DFT results

r2SCAN gives Pt2TiGe (Cmcm, orthorhombic) a unit cell volume of 246.1 Å³, a number of formula units Z of 4 and a volume per atom of 15.38 Å³.